First-principles data

crystal; symmetry; functional; spontaneous polarization P_s [μC cm⁻²]; upper bound on the polarization switching barrier [meV atom⁻¹]; polar well depth ΔE per atom (upper bound) [meV atom⁻¹]; upper bound on the theoretical polarization switching field [MV/cm]; energy difference ΔE (non-polar reference minus polar structure) [meV atom⁻¹]
PdBaO3; P6_3mc; r2SCAN; 29.4; 9.0; 9.0; 5.0; 9.0